DFT (r2SCAN) gives the (0001) facet of ZrMn6Ge6 [No. 191] (terminated by a half-occupied layer of Ge over Ge) a surface relaxation Δz of the outer Ge atoms (relative to the slab center, outward positive) of 0.06 Å.
DFT (r2SCAN) gives the (112) facet of EuAuIn4 [No. 63] (terminated by In over Au) a surface relaxation Δz of the outer In atoms (relative to the slab center, outward positive) of 0.12 Å.
DFT (r2SCAN) gives the (100) facet of TiNiCuIn [No. 216] (terminated by a half-occupied layer of NiCu over TiIn) a surface relaxation Δz of the outer Ni atoms (relative to the slab center, outward positive) of -0.30 Å and a surface relaxation Δz of the outer Cu atoms (relative to the slab center, outward positive) of -0.11 Å.
DFT (r2SCAN) predicts that the (111) surface of spinel ZnIn2O4 [Fd-3m] (ending in half a plane of In over Zn) has a surface relaxation Δz of the outer In atoms (relative to the slab center, outward positive) of 0.02 Å.
DFT (r2SCAN) gives the (110) facet of Cu3Au-type Pt3In (terminated by a half-occupied layer of Pt over PtIn) a surface relaxation Δz of the outer Pt atoms (relative to the slab center, outward positive) of -0.33 Å.
DFT (r2SCAN) predicts that the (001) facet of BeAs2 [No. 15] (terminated by BeAs over 2 As) has a surface relaxation Δz of the outer Be atoms (relative to the slab center, outward positive) of -0.39 Å and a surface relaxation Δz of the outer As atoms (relative to the slab center, outward positive) of 0.03 Å.
DFT (r2SCAN) gives the (201) surface of Sc2Pd2In [P4/mbm] (ending in Pd over Sc) a surface relaxation Δz of the outer Pd atoms (relative to the slab center, outward positive) of -0.21 Å.
DFT (r2SCAN) predicts that the (100) facet of Lu2ZnO4 [No. 12] (terminated by O over O and Lu) has a surface relaxation Δz of the outer O atoms (relative to the slab center, outward positive) of -0.12 Å.
DFT (r2SCAN) predicts that the (101) facet of xenotime yttrium phosphate [No. 141] (terminated by Y over 2 O) has a surface relaxation Δz of the outer Y atoms (relative to the slab center, outward positive) of -0.28 Å.
DFT (r2SCAN) predicts that the (011) facet of Pr3Mn4Sn4 [No. 71] (terminated by Pr over Mn and Sn) has a surface relaxation Δz of the outer Pr atoms (relative to the slab center, outward positive) of -0.12 Å.
r²SCAN+rVV10 predicts that the (010) facet of ordered SrTe0.75S0.25 [No. 13] (terminated by 2 Te over 2 Sr) has a surface relaxation Δz of the outer Te atoms (relative to the slab center, outward positive) of 0.06 Å.
DFT (r2SCAN) predicts that the (112) facet of Mn3Co [No. 71] (terminated by Mn3Co over Mn3Co) has a surface relaxation Δz of the outer Mn atoms (relative to the slab center, outward positive) of 0.02 Å and a surface relaxation Δz of the outer Co atoms (relative to the slab center, outward positive) of -0.13 Å.
r²SCAN+rVV10 gives the (111) facet of TeSe2 [No. 12] (terminated by a half-occupied layer of TeSe2 over TeSe2) a surface relaxation Δz of the outer Te atoms (relative to the slab center, outward positive) of 0.03 Å.
DFT (r2SCAN) gives the (001) facet of Zr3S [No. 63] (terminated by a half-occupied layer of ZrS over Zr) a surface relaxation Δz of the outer Zr atoms (relative to the slab center, outward positive) of -0.46 Å and a surface relaxation Δz of the outer S atoms (relative to the slab center, outward positive) of -0.17 Å.
DFT (r2SCAN) gives the (100) facet of half-Heusler TmNiBi (terminated by a half-occupied layer of Ni over TmBi) a surface relaxation Δz of the outer Ni atoms (relative to the slab center, outward positive) of -0.45 Å.
DFT (r2SCAN) predicts that the (11-1) facet of thortveitite-type magnesium pyrophosphate (terminated by a half-occupied layer of O over a half-occupied layer of O and P) has a surface relaxation Δz of the outer O atoms (relative to the slab center, outward positive) of -0.55 Å.